r2SCAN+rVV10 gives Tl3GeF7 (Cm) an electrons per atom (filled shells, Tl 6s) of 1.8, a band centre from the valence band top (filled shells, Tl 6s) of -2.18 eV, an electrons per atom (filled shells, Tl 6p) of 0.5, a band centre from the valence band top (filled shells, Tl 6p) of -3.06 eV, an electrons per atom (filled shells, Ge 4s) of 0.5 and a band centre from the valence band top (filled shells, Ge 4s) of -8.42 eV.
r²SCAN predicts that La2NiGa10 (I4/mmm) has a resistivity at 300 K (a) of 22 μΩ cm and a resistivity at 300 K (c) of 73 μΩ cm.
r²SCAN gives BiScO4 (P2/c) a shear modulus of 69 GPa and a Young's modulus of 180 GPa.
r²SCAN gives KCuHfS3 (Cmcm) a density of 4.89 g/cm³ and a cohesive energy of 4.81 eV/atom.
r²SCAN gives Cs2Cd(SeO3)2 (R-3m) (at 300 K) a cubic forces at classical thermal displacements percent of harmonic of 18, a four phonon percent of heat carrying phonons scattering of 16 and a tunnelling percent of conductivity of 16.
r²SCAN predicts that RbCuF3 (rubidium copper trifluoride) (I4/mcm) has a bulk over shear modulus of 1.75, a longitudinal sound speed of 4.31 km/s, a transverse sound speed of 2.46 km/s, a mean sound speed of 2.73 km/s, a Debye temperature of 336 K and a minimum lattice thermal conductivity of 0.87 W/(m K).
PBEsol+U predicts that Cu2MgMn3O8 (P4332) has a strongest infrared line of 464 cm-1, a strongest infrared line's intensity of 1960 km/mol, a total infrared intensity of 9133 km/mol and a highest polar longitudinal frequency of 628 cm-1.
r2SCAN+rVV10 predicts that Rh3Bi2Te2 (C2/m) has a volume of 23.3 Å³/atom.
r2SCAN+rVV10 gives melt-quenched amorphous Hf12.3Ti12Sc10.9O64.9 (remark: a learned potential made the glass) a Cahill-Pohl minimum thermal conductivity at 300 K of 1.1 W/(m K), a Cahill-Pohl minimum thermal conductivity at high temperature of 1.2 W/(m K), a longitudinal speed of sound of 5.64 km/s and a transverse speed of sound of 2.90 km/s.
r²SCAN predicts that the ScMgAu2Zn2 (10-11) surface (P-3m1) (outermost layer Zn, subsurface Au) has a work function of 3.79 eV.
r²SCAN gives SnPbMg2Se2Te2 (P3m1) (-3% biaxial strain in the (0001) plane, other dimensions held) a computed smallest direct gap of 2.010 eV.
CHGNet 0.3.0 (machine-learned potential) gives NbAgCo3Ni (R3m) ((0001) in-plane biaxial strain of +0.75%) a volume of 13.0 Å³/atom.
GGA-PBEsol predicts that Zr2Pd4ZnAl (P-3m1) (remark: without LO-TO splitting) has a top optical phonon of 320 cm-1.
r²SCAN gives InGa3PAs3 (Amm2) a computed widest gap near the Fermi level of 0.506 eV and a computed gap between filled and empty levels of 0.506 eV.
GW (G₀W₀@HSE06) gives Mg3SnSi2O8 (C2/m) (-2% biaxial strain in the (100) plane) a computed band gap of 4.15 eV.
r²SCAN gives Ag2CdGeS4 (Pna21) a largest shear thickness coupling k2 of 5.3 %, a largest clamped film e31f of 0.47 C/m² and a largest harvesting figure of 2.6 GPa.